Simulation summary

CrCo2Ge (P4/mmm) / WC / net moment 4.00 μB/formula unit
Mn1 Rh2 Ti1 (P4/mmm) / GGA-PBEsol (remark: not the ground state) / magnetic moment 4.07 μB/formula unit
Ge1 Hg1 Te4 Tl2 (I$\bar{4}$2m) / r²SCAN+rVV10 / total spin moment 0.00 μB per formula unit
Br1 Cs2 I1 (R$\bar{3}$m) / r2SCAN meta-GGA / magnetic moment 0.00 μB per formula unit
Au2 Cs2 Hg1 (P$\bar{4}$m2) / GGA-PBE / magnetic moment 0.00 μB/formula unit
Fe7 Si1 (Pm$\bar{3}$) / r2SCAN meta-GGA / net magnetic moment 17.90 μB/formula unit
2H-TaS$_{2}$ / r²SCAN+D4 (remark: the magnetic order is undecided) / magnetic moment per formula unit 0.69 μB
Nb1 O4 V1 (I4$_{1}$md) / r2SCAN meta-GGA / total magnetic moment 2.00 μB/formula unit
Bi3CuO6 (P2/m) / r2SCAN meta-GGA / magnetic moment per formula unit 0.00 μB
Li1 Se2 Zr1 (P$\bar{3}$m1) / r2SCAN meta-GGA / total magnetic moment per formula unit 0.00 μB
Ge2 Te3 (C2/c) / HSEsol / total magnetic moment per formula unit 0.00 μB
B36 Tm1 V17 (P6/mmm) / GGA-PBEsol (remark: 4f moments left out) / magnetic moment 0.00 μB/formula unit
Ir3 Mn1 (Pm$\bar{3}$m) / HSE06 hybrid DFT (remark: other calculations of this phase find no net moment) / total moment μ$_{tot}$ 2.86 μB per formula unit
Br4 Cu2 Mn1 (I$\bar{4}$2m) / r²SCAN+U+rVV10 (remark: the magnetic order is undecided) / magnetic moment per formula unit 0.00 μB
Ag2 Pb2 Te3 (R$\bar{3}$m) / r²SCAN+rVV10 / net magnetic moment 0.00 μB per formula unit
Na1 O4 V2 (C2/c) / BLYP / total magnetic moment 3.00 μB per formula unit